{"compound": "L12 MnNi3", "method": "PBE", "volume of the conventional unit cell [Å³]": 45.40, "number of atoms in the cell": 4, "volume per atom [Å³]": 11.35}
{"compound": "Pb2LuSbO6", "space_group": "R-3", "method": "r²SCAN", "volume of the conventional unit cell (hexagonal axes, Z = 3) [Å³]": 421.2}